DFT results

r²SCAN+U+rVV10 run on Co2B6O9ClF2(NO3) (space group P3) finished: cell volume V (24 atoms) = 248.6 Å³